Simulation summary

formula; system; theory; isochoric heat capacity Cv [MJ/(m³ K)]
tetragonal yttrium dicarbide; for T = 600 K; r2SCAN meta-GGA; 2.63